Computed values

1. Au2Zn7 (P-3m1): DFT-r2SCAN bandgap calculated with spin–orbit coupling (SOC) 0.00 eV
2. BaPtZn2 (R-3m): DFT-r2SCAN lowest q = 0 optical phonon frequency ν_opt (minus sign if imaginary) 38.91 cm⁻¹